Computed values

Within r²SCAN, Sr2Au3Sb in Fmmm is found to have an interband ε2 (0.5 eV) of 12, an interband ε2 (0.75 eV) of 21, an interband ε2 (1 eV) of 22, an interband ε2 (1.25 eV) of 22, an interband ε2 (1.5 eV) of 20 and an interband ε2 (2 eV) of 14.